crystal & symmetry & functional & result \\
\hline
CaMg7 & P-6m2 & r2SCAN & N_3d(EF) of Ca in states/(eV·Ca atom) 0.83 \\
MgCrNi6 & P4/mmm & r2SCAN & N_3d(EF) of Cr in states/(eV·Cr atom) 1.09; N_3d(EF) of Ni in states/(eV·Ni atom) 1.04 \\
Eu2Os2Si2B & C2/m & r2SCAN & N_5d(EF) of Eu in states/(eV·Eu atom) 0.43; N_4f(EF) of Eu in states/(eV·Eu atom) 1.84; N_5d(EF) of Os in states/(eV·Os atom) 0.56; N_3p(EF) of Si in states/(eV·Si atom) 0.19; N_2p(EF) of B in states/(eV·B atom) 0.15 \\
RhPt3Ge2 & Pmc21 & r2SCAN & N_4d(EF) of Rh in states/(eV·Rh atom) 0.51; N_5d(EF) of Pt in states/(eV·Pt atom) 0.17; N_4s(EF) of Ge in states/(eV·Ge atom) 0.030; N_4p(EF) of Ge in states/(eV·Ge atom) 0.14 \\
Ti4HgGaN2 & P-6m2 & r2SCAN & N_3d(EF) of Ti in states/(eV·Ti atom) 0.80; N_5d(EF) of Hg in states/(eV·Hg atom) 0.028; N_4s(EF) of Ga in states/(eV·Ga atom) 0.007; N_4p(EF) of Ga in states/(eV·Ga atom) 0.061; N_2p(EF) of N in states/(eV·N atom) 0.021 \\
La6YMg5 & Cmmm & r2SCAN & N_5d(EF) of La in states/(eV·La atom) 1.45; N_4f(EF) of La in states/(eV·La atom) 0.12; N_4d(EF) of Y in states/(eV·Y atom) 1.02 \\
Pd4PtSn & Cmmm & r2SCAN & N_4d(EF) of Pd in states/(eV·Pd atom) 0.52; N_5d(EF) of Pt in states/(eV·Pt atom) 0.66; N_5s(EF) of Sn in states/(eV·Sn atom) 0.14; N_5p(EF) of Sn in states/(eV·Sn atom) 0.17 \\
CaMg2Au4 & I4/mmm & r2SCAN & N_3d(EF) of Ca in states/(eV·Ca atom) 0.28; N_5d(EF) of Au in states/(eV·Au atom) 0.036 \\
Sr3Rh2Zn & R-3c & r2SCAN & N_4d(EF) of Sr in states/(eV·Sr atom) 0.29; N_4d(EF) of Rh in states/(eV·Rh atom) 0.25; N_3d(EF) of Zn in states/(eV·Zn atom) 0.008 \\
ScHfN2 & R-3m & r2SCAN & N_3d(EF) of Sc in states/(eV·Sc atom) 0.33; N_5d(EF) of Hf in states/(eV·Hf atom) 0.38; N_2p(EF) of N in states/(eV·N atom) 0.076 \\
NiAs-type TiSe & P63/mmc & r2SCAN & N_3d(EF) of Ti in states/(eV·Ti atom) 1.03; N_4p(EF) of Se in states/(eV·Se atom) 0.066 \\
La2PtTe & R3m & r2SCAN+rVV10 & N_5d(EF) of La in states/(eV·La atom) 0.37; N_4f(EF) of La in states/(eV·La atom) 0.038; N_5d(EF) of Pt in states/(eV·Pt atom) 0.042; N_5s(EF) of Te in states/(eV·Te atom) 0.002; N_5p(EF) of Te in states/(eV·Te atom) 0.059 \\
Au2InSb & P-6m2 & r2SCAN & N_5d(EF) of Au in states/(eV·Au atom) 0.096; N_5s(EF) of In in states/(eV·In atom) 0.19; N_5p(EF) of In in states/(eV·In atom) 0.22; N_5s(EF) of Sb in states/(eV·Sb atom) 0.039; N_5p(EF) of Sb in states/(eV·Sb atom) 0.51 \\
Ho2Mo2C3 & C2/m & r2SCAN & N_5d(EF) of Ho in states/(eV·Ho atom) 0.36; N_4d(EF) of Mo in states/(eV·Mo atom) 0.67; N_2p(EF) of C in states/(eV·C atom) 0.13 \\
V2RhPt5 & Amm2 & r2SCAN & N_3d(EF) of V in states/(eV·V atom) 1.15; N_4d(EF) of Rh in states/(eV·Rh atom) 1.19; N_5d(EF) of Pt in states/(eV·Pt atom) 0.72 \\
ScMgZr6 & Amm2 & r2SCAN & N_3d(EF) of Sc in states/(eV·Sc atom) 0.90; N_4d(EF) of Zr in states/(eV·Zr atom) 0.88 \\